## NbHfO4 (I41md, No. 109)
DFT (r2SCAN) results
average nearest-neighbour interatomic distance: 2.033 Å
unit-cell parameter a: 6.806 Å
lattice parameter c: 6.333 Å
mean distance d_avg of the 6 nearest atoms from the Nb site: 2.049 Å

## PbSrSeO6 (P312, No. 149), on the lattice of SrPbTeO6
DFT (r2SCAN) results
average nearest-neighbour interatomic distance: 1.964 Å
mean distance d_avg of the 6 nearest atoms from the Se site: 1.836 Å

## Ir2CoScB2 (Cccm, No. 66), +2% biaxial strain in the (010) plane, other dimensions held
DFT (r2SCAN) results
average nearest-neighbour interatomic distance: 2.305 Å
shortest Sc–neighbor distance in the first coordination shell: 3.026 Å
longest Sc–neighbour distance in the first coordination sphere: 3.090 Å

## Pd7ScGe2 (I4/mmm, No. 139), (100) surface plane, 6.0 Å film
DFT (r2SCAN) results
average nearest-neighbour interatomic distance: 2.536 Å
film thickness (nucleus to nucleus): 4.189 Å
shortest interatomic distance d_min: 2.450 Å